Calculated properties

Crystal  Space group  System  Theory  Result
orthorhombic Sr₂CuSbS₅  Cmc2₁  -  r²SCAN shifted to the HSE06 gap  refractive index at 589 nm (along a) 2.24; refractive index at 589 nm (along b) 2.23; refractive index at 589 nm (along c) 2.57
hexagonal NbMnP  P6̄2m  -  DFT (r2SCAN)  states at the Fermi level 0.44 per eV per atom
tetragonal InPuSnCl₆  P4₂nm  tin-119 Mössbauer spectra  DFT (r2SCAN)  isomer shift against CaSnO3 or SnO2 (Sn) 4.37 mm/s; quadrupole splitting (Sn) 0.18 mm/s; field gradient Vzz (Sn) -2.10 ×10²¹ V/m²; field gradient's asymmetry (Sn) 0.58
monoclinic BiGa₂AlO₆  C2/c  -  r²SCAN shifted to the HSE06 gap + SOC  refractive index at 589 nm (perpendicular to the bc plane) 1.97; refractive index at 589 nm (along b) 2.00; refractive index at 589 nm (along c) 2.07